- CmPS3 (space group #11): r2SCAN meta-GGA ρ_calc 6.00 g/cc, signed distance to the hull of all other phases (positive above) 75 meV/atom, cohesive energy per atom 4.44 eV per atom
- BiCsHIn (space group #156), biaxial ε_∥ = -1%, (0001) plane: HSE06 hybrid DFT cell volume per atom 33 A^3/atom
- layered perovskite dipotassium tetrafluorozincate, 300 K: r2SCAN meta-GGA cutoff frequency for 50% of the phonon heat transport in 100 nm grains 72 cm^-1, cutoff frequency for 90% of the phonon heat transport in 100 nm grains 268 cm^-1
- BaCdMoO6Sr (space group #4), (001) face, against: GaAs: r2SCAN+rVV10 (remark: from the mean of two faces 2.3 eV apart; about 1.6 eV more on a face of like energy) surface semilocal IP 5.27 eV, surface electron affinity χ from a semilocal functional 2.49 eV